Calculated properties

compound; symmetry; system; method; result
Gd4ON3; Cmmm; -; DFT (r2SCAN); E_form -2.16 eV per atom
tetragonal Ga2Nb2Ta; P4/mbm, tetragonal; -; r2SCAN+rVV10; magnetization M 0.00 μ_B/atom
orthorhombic AgBiS4Zr; Imma, orthorhombic; (011) facet, terminated by half a layer of Bi, with Ag beneath; DFT (r2SCAN); perpendicular relaxation of the outermost bismuth atoms away from the slab's central plane -0.27 Å
hexagonal As4MgMn6; P-6m2, hexagonal; -; DFT (r2SCAN); "Drude plasma energy ħΩ_p 2.32 eV; rms Fermi velocity ⟨v_F²⟩^(1/2) 2.59 ×10⁵ m/s; λ × ρ_0 25.7 ×10⁻¹⁶ Ω m²; minimum unscreened plasma frequency 1.60 eV; maximum plasma frequency 3.32 eV; figure of merit ρλ along the optimal transport axis 12.9 ×10⁻¹⁶ Ω m²"